Tm2Co7B3 (space group P6/mmm) / r2SCAN meta-GGA / non-4f contribution to the total magnetic moment: 5.69 μB per formula unit / μ₀M (excl. 4f moments): 0.49 T
SrCrTeO6 (space group #163) / r2SCAN meta-GGA / Cr 3d electron count per atom (filled states): 3.9 / band center ε_3d − E_VBM of occupied Cr states: -2.83 eV / Te 5s electron count per atom (filled states): 0.7 / band center ε_5s − E_VBM of occupied Te states: -9.73 eV / Te 5p electron count per atom (filled states): 1.2 / band center ε_5p − E_VBM of occupied Te states: -5.93 eV
SiOCl2 (space group #2) / r²SCAN+rVV10 / average Bader charge of Si: 3.20 e / average Bader charge of O: -1.68 e / average Bader charge of Cl: -0.76 e
C20H14BrClN2O2 (space group #2) / r²SCAN+rVV10 / atomic volume: 10.6 Å3/atom
A15 V3Ir / optB88-vdW / lattice constant a: 4.775 Å; vs expt.: a = 4.79 Å (A15)
MnCoRhGa (space group #216) / r2SCAN meta-GGA / density ρ: 9.14 g/cc / energy relative to the most stable decomposition products: 42 meV per atom / cohesive energy (E_coh): 4.49 eV/atom / DOS(E_F): 0.31 per eV per atom
Y4NiCr3O12 (space group #2) / r²SCAN+U / Curie temp.: 57 K / mean-field transition temperature T_MF: 92 K / T_CW: -27 K / spin-wave bandwidth: 47 meV / spin wave stiffness parameter D_sw: 94 meV Å² / exchange stiffness constant A_ex: 0.69 pJ/m
La4Zr3O12 (space group #1), Zr antisite on the La site, at (0.56, 0.09, 0.26) on Wyckoff site 1a, growth optimized to form this defect / r²SCAN with HSE06 band edges / defect formation energy at the valence band maximum (q = +1): -3.80 eV / defect formation energy at the valence band maximum (q = -1): 5.86 eV
orthorhombic zinc tantalate, Zn antisite on the Ta site, 4c lattice site at (0, 0.78, 0.25) in reduced coordinates / HSE06 hybrid DFT / (3-/2-) charge transition level above the VBM: 0.86 eV / (3-/2-) charge transition level below the CBM: 3.79 eV
HfVAt6 (space group P-31m) / r²SCAN+rVV10 / electric field gradient V_zz at Hf: -4.84 ×10²¹ V/m² / asymmetry parameter of the electric field gradient at Hf: 0.00 / Hf NQCC (absolute value): 394 MHz / highest pure quadrupole resonance frequency of hafnium: 84.5 MHz / electric field gradient V_zz at V: 0.32 ×10²¹ V/m² / asymmetry parameter of the electric field gradient at V: 0.00
Zr3Nb5Pd2 (space group #38) / DFT (PBEsol) (remark: doubtful: the cell and its end members may not have kept one structure) / alloy formation enthalpy from the Fmmm parent compounds Nb4Pd and Zr4Pd: 76.29 meV per atom
Au3Zn8 (space group #12) / r2SCAN meta-GGA / N(E_F) including spin-orbit coupling: 0.17 per eV per atom
Pt2AuAl4 (space group #12) / r2SCAN meta-GGA / d_NN(Pt–Al): 2.49 Å / d_NN(Au–Al): 2.70 Å
MgBe4Se4S (space group #160) / r²SCAN+rVV10 / bulk modulus K: 75 GPa
interface of BaxSr1−xZrO3 (x = 0.5) with PbHfO3, pseudomorphic on PbHfO3(001) / a dielectric-dependent hybrid+SOC (remark: this method failed a lab check: barrier for electrons) / conduction band offset (second layer relative to the first layer): -0.885 eV
C12H24CuN10O8 (space group #2) / r²SCAN+rVV10 shifted to the HSE06 gap / n(589 nm) at 7° from the a axis: 1.47 / RI at 589 nm (vibration direction 43° from b): 1.71 / refractive index at 589 nm at 37° to the c axis: 1.84